## monoclinic NbHfO₃N (space group #4)
hybrid DFT (HSE06) results
unit cell volume (12 atoms): 133.6 Å³

## Pb2BiTaO6 (space group P4/mmm)
MACE-MPA-0 (machine-learned potential) results
unit cell volume (Z = 1): 156.3 Å³
volume per atom: 15.63 Å³

## rhombohedral EuOH (space group #166)
SevenNet-l3i5 (machine-learned potential) results
unit cell volume (hexagonal axes, Z = 6): 258.8 Å³

## monoclinic Hg₃Se₂Te (space group #9)
PET-OMAD-S+D3(BJ) (machine-learned potential) results
volume of the unit cell (Z = 4): 710.0 Å³
volume per atom: 29.58 Å³